Compound; Space group; System; Functional; Remark; Result; experimental value
SrSnP2O8; C2/c; Al(Sn); r²SCAN with HSE06 band edges; further charges may be stable; emission width at 300 K (electron capture at charge 0) 0.93 eV; -
CaMnRuAs2; I-4m2; -; DFT-r2SCAN; -; bulk modulus 73 GPa; -
interstitial lithium at the interface of GaAs grown on (110)-oriented germanium; -; areal density 1.46 × 10¹⁴ cm⁻²; DFT-HSE06; -; "segregation energy (from the interior of Ge) -0.01 eV; segregation energy (from the interior of GaAs) -0.10 eV; partition energy (inside GaAs less inside Ge) 0.09 eV"; -
cesium cerium selenide CsCeSe2; P6_3/mmc; -; r²SCAN+rVV10; -; "mean Bader charge (Cs) 0.77 e; mean Bader charge (Ce) 1.82 e; mean Bader charge (Se) -1.30 e"; -
rhodium bismuth telluride RhBi3Te; P2_1/m; -; DFT-HSE06; -; calculated band gap 0.00 eV; -
copper manganese aluminum selenide CuMn4AlSe8; F-43m; -; DFT-r2SCAN; -; "shear modulus 22.5 GPa; Young's modulus 61.0 GPa; Poisson ratio 0.36; density 5.25 g/cm³; hydrostatic bulk modulus 70.9 GPa; universal anisotropy index 1.4"; -
NaBiTe2; R3m; -; DFT (LDA); -; formation energy -0.49 eV per atom; -
potassium lead hafnium telluride K2PbHfTe4; P2/m; at 1 gigapascals; DFT-HSE06; -; calculated band gap 0.83 eV; -
double perovskite YSr2SbO6(10-1) surface; -; O-terminated, with O and O beneath, from the bulk band edges; DFT-r2SCAN; -; surface ionization energy 6.36 eV; -
cobalt boride CoB; Pnma; (100)-plane biaxial strain: +0.75%; DFT-r2SCAN; -; "longest distance from B to its first shell of neighbours 2.130 Å; strain normal to the (100) plane -0.775 %"; -
LaIr2GaSi; I4mm; -; DFT-r2SCAN; -; "nearest neighbours (Ir–Si) 2.38 Å; nearest neighbours (Ir–Ga) 2.51 Å; nearest neighbours (La–Ga) 3.23 Å"; -
SbB3O6; C2; holes; HSE06 with spin–orbit coupling; -; "Seebeck coefficient at 900 K (doping 1e+18 per cm³) 787 μV/K; Seebeck coefficient at 900 K (doping 1e+19 per cm³) 588 μV/K; Seebeck coefficient at 900 K (doping 1e+20 per cm³) 390 μV/K; Seebeck coefficient at 900 K (doping 1e+21 per cm³) 198 μV/K"; -
C20H12F4N2; P2_1/c; -; r²SCAN+rVV10; -; "electron mass (along b) 2.3 m_e; electron mass (along a) 34 m_e"; -
cubic AlP (110)/cubic Si (110) interface, lattice match 2; -; -; r²SCAN+rVV10; this method missed its lab check; "valence offset (film less substrate) -1.03 eV; conduction offset (film less substrate) 0.10 eV"; the interface of AlP with Si: valence band offset 1.35 eV (Si's edge is the higher)
potassium thallium scandium oxide K3TlSc2O6; C2/m; -; DFT-r2SCAN; -; "field gradient Vzz (Tl) 13.9 ×10²¹ V/m²; field gradient's asymmetry (Tl) 0.05; field gradient Vzz (Sc) 2.11 ×10²¹ V/m²; field gradient's asymmetry (Sc) 0.01; quadrupole coupling size (Sc) 11.2 MHz; highest NQR line (Sc) 2.40 MHz"; -
manganese chromium aluminum sulfide Mn2Cr3AlS8; R-3m; V(S)[0] (next to 1 Al, 2 Cr and 1 Mn), 28-atom host supercell; DFT-HSE06; -; "net spin moment of the cell 2 μB; largest spin moment on one atom 4.670 μB"; -